DFT results

compound, symmetry, method, remark, result
NbCrMo, P3m1, revPBE, -, unit cell volume 46.12 Å³; number of atoms in the cell 3
Mg2CdZn2Te5, I-4m2, r2SCAN+rVV10, -, unit cell volume 629.4 Å³; number of atoms in the cell 20
BaNi₆Sb₂, No. 63, r²SCAN, -, unit cell volume (36 atoms) 617.4 Å³
KNaTeCl₆, No. 149, r2SCAN+D3(BJ)-ATM, -, unit cell volume 272.4 Å³; number of atoms in the cell 9
ordered Ga₀.₂₅Al₀.₇₅N, No. 8, LDA, -, unit cell volume 167.3 Å³; number of atoms in the cell 16; volume per atom 10.46 Å³
AlO(OH)·H₂O, No. 1, r2SCAN+rVV10, -, unit cell volume (Z = 1) 49.49 Å³
BaZn₂N₂, No. 141, r²SCAN, -, unit cell volume (Z = 4) 366.0 Å³
MgCdS2, I41/amd, N12-SX, -, unit cell volume 301.0 Å³; number of atoms in the cell 16
TaVSe₅, No. 107, CHGNet 0.3.0 (machine-learned potential), -, unit cell volume 551.8 Å³; number of formula units Z 2; volume per atom 39.41 Å³
CaOsPtSi2, I-4m2, r²SCAN, -, unit cell volume (10 atoms) 169.6 Å³; volume per atom 16.96 Å³
ordered Cs₀.₆₂₅Rb₀.₃₇₅Br, No. 166, r2SCAN+rVV10, -, "unit cell volume (hexagonal axes, 48 atoms) 2133 Å³; volume per atom 44.44 Å³"
TiCo, No. 221, PBEsol, not the ground state, unit cell volume (2 atoms) 25.29 Å³
K₂CeDySe₄, No. 10, r2SCAN+rVV10, -, unit cell volume 238.0 Å³; number of formula units Z 1
fcc Pt, -, GFN1-xTB (tight binding), -, unit cell volume (4 atoms) 69.17 Å³; volume per atom 17.29 Å³
SiSe₂, No. 72, HSE06+D3, -, unit cell volume 359.6 Å³; number of atoms in the cell 12; volume per atom 29.97 Å³
Cu, No. 225, PBEsol, -, unit cell volume 45.79 Å³; number of atoms in the cell 4
Ca₄PdAg₂, No. 166, r²SCAN, -, "unit cell volume (hexagonal axes, 21 atoms) 572.7 Å³"
ordered Ga₀.₅Al₀.₅P, No. 156, r2SCAN+SOC, -, unit cell volume 81.70 Å³; number of atoms in the cell 4
Li3TbBi2, P-3m1, PBEsol, -, unit cell volume 133.4 Å³; number of formula units Z 1; volume per atom 22.23 Å³
YPdMn, No. 51, r²SCAN, not the ground state; doubtful, unit cell volume (Z = 2) 113.9 Å³; volume per atom 18.98 Å³
VInO3, R-3, CHGNet 0.3.0 (machine-learned potential), -, "unit cell volume (hexagonal axes, 30 atoms) 360.9 Å³; volume per atom 12.03 Å³"
PbGe, F-43m, MACE-MPA-0 (machine-learned potential), -, unit cell volume (8 atoms) 257.2 Å³
BiMg₂O₂(PO₄), No. 63, r²SCAN, -, unit cell volume 490.4 Å³; number of formula units Z 4; volume per atom 12.26 Å³
GaSi₃N₅, No. 6, r²SCAN, -, unit cell volume (72 atoms) 764.6 Å³
Cu₂TiSe₂Te, No. 44, r²SCAN, -, unit cell volume 281.1 Å³; number of atoms in the cell 12
Re₂Si₃, No. 139, vdW-DF-cx, -, unit cell volume (Z = 2) 130.5 Å³
HgZnO2, Cmmm, MACE-MPA-0 (machine-learned potential), -, unit cell volume 256.0 Å³; number of formula units Z 4
VRhSn, No. 216, r²SCAN, -, unit cell volume (12 atoms) 218.3 Å³
NbVN, No. 129, MACE-MPA-0 (machine-learned potential), -, unit cell volume 70.93 Å³; number of atoms in the cell 6
HeFe₂F₆, No. 225, r2SCAN+U, -, unit cell volume 459.7 Å³; number of formula units Z 4
Cd2P3Cl, C2/c, PBE, -, unit cell volume (24 atoms) 557.7 Å³
ZrV₃O₆, No. 148, HSE06, "doubtful: the run may have ended in a false, metastable or unconverged electronic or spin state", unit cell volume (hexagonal axes) 712.9 Å³; number of atoms in the cell 60; volume per atom 11.88 Å³